SbSe₄Tl₅ in C2/m was studied in r2SCAN+rVV10, where its volume of the unit cell (20 atoms) equals 601.4 Å³.
Within r2SCAN+rVV10, NO₂ in P2₁ is found to have a unit cell volume (Z = 4) of 141.7 Å³ and a volume per atom of 11.81 Å³.
Within MACE-MPA-0 (machine-learned potential), CdHgS₄Zn₂ in P3m1 is found to have a volume of the conventional unit cell of 186.5 Å³ and a number of formula units Z of 1.
ScIr3Sn2 in P6/mmm was studied in r2SCAN, where its unit cell volume (Z = 1) equals 117.7 Å³.
CdMg₅ in Amm2 was studied in HSEsol, where its volume of the unit cell equals 261.8 Å³ and its number of formula units Z equals 2.
AlInO₃ in R3c was studied in MACE-MPA-0 (machine-learned potential), where its unit cell volume (hexagonal axes, 30 atoms) equals 316.6 Å³.
Within r2SCAN+rVV10, Cs4ZrTe3Se in R3c is found to have a unit-cell volume (hexagonal axes, Z = 24) of 9884 Å³ and a volume per atom of 45.76 Å³.
Within PET-OMAD-S+D3(BJ) (machine-learned potential), CdCl₄Mg in C2/m is found to have a cell volume of 266.3 Å³, a number of formula units Z of 2 and a volume per atom of 22.19 Å³.
Within TM, Al₃Ga₂Sc in P-4m2 is found to have a volume of the unit cell of 104.9 Å³, a number of atoms in the cell of 6 and a volume per atom of 17.48 Å³.
Within r2SCAN+U+rVV10, O₅V₂ in C2/m is found to have a unit-cell volume of 173.0 Å³ and a number of formula units Z of 2.
PbMgSnTe3 in Imm2 was studied in HSE06, where its unit-cell volume equals 373.1 Å³ and its number of formula units Z equals 2.
Within r2SCAN, Rh2S3 in Pbcn is found to have a cell volume V (20 atoms) of 316.2 Å³ and a volume per atom of 15.81 Å³.